## Ir₃Nb (space group Pm3̄m)
GGA-PBEsol results
linear CTE α_avg (300 K): 5.913 ppm/K
average Grüneisen parameter at 300 K: 2.277
isobaric heat capacity at 300 K: 97.00 J/(mol K)
entropy at 298.15 K: 131.44 J/(mol K)

## FGe₂Sr₂ (space group C2/m)
PET-MAD, harmonic, on a structure that the potential relaxed and DFT didn't results
upper edge divided by lower edge of the lowest-frequency gap in the phonon spectrum computed with a machine-learning force field (1 without a gap): 1.07
zero-point vibrational energy (ZPVE) from a machine-learning interatomic potential: 27.0 meV per atom
vibrational entropy at 298 K from a machine-learning potential: 185.0 J/(mol K)

## Y2ScTc (space group Pnma)
PBEsol, quasi-harmonic to first order, at constant pressure, with the electrons' part, if any results
molar heat capacity Cp at 300 K using the PBEsol functional: 99.2 J/(mol K)

## NbSiAs (space group P4/nmm)
PBEsol, quasi-harmonic to first order, at constant pressure results
molar heat capacity Cp at 300 K using the PBEsol functional: 67.2 J/(mol K)

## Cu₃Se₂Tl (space group P3̄m1), element: Cu
PET-OMAD, harmonic (on a structure that the potential relaxed and DFT didn't) results
upper edge divided by lower edge of the lowest-frequency gap in the phonon spectrum computed with a machine-learning force field (1 without a gap): 1.06
zero-point vibrational energy (ZPVE) from a machine-learning interatomic potential: 22.6 meV per atom
vibrational entropy at 298 K from a machine-learning potential: 276.0 J/(mol K)
harmonic phonon heat capacity at 298 K calculated with a machine-learned potential: 143.4 J/(mol K)
copper phonon band centre from a machine-learned interatomic potential: 135 cm-1
single-axis rms vibrational amplitude of copper at 298 K with a machine learning interatomic potential: 0.163 Å

## Rh
DFT-LDA results
linear CTE α_avg (300 K): 7.264 ppm/K
average Grüneisen parameter at 300 K: 2.295
isobaric heat capacity at 300 K: 24.57 J/(mol K)
entropy at 298.15 K: 30.35 J/(mol K)
observed: linear thermal expansion coefficient = 8.5 10⁻⁶/K (fcc, 293 to 373 K), Grüneisen parameter = 2.29 (298 K), heat capacity = 5.98 cal/(mol K) (fcc, 298 K), standard entropy = 31.8 J/(mol K) (fcc, 298 K)

## AlMoRu₂ (space group Fm3̄m)
GGA-PBEsol results
lowest ω_opt(Γ) (< 0 if imaginary): 150.7 cm-1
linear CTE α_avg (300 K): 7.901 ppm/K
average Grüneisen parameter at 300 K: 2.249
isobaric heat capacity at 300 K: 95.28 J/(mol K)
entropy at 298.15 K: 118.20 J/(mol K)

## quadruple perovskite CaCu₃Mn₄O₁₂
r2SCAN+U, harmonic, at constant volume results
r2SCAN+U harmonic constant-volume heat capacity at 298 K: 370 J/(mol K)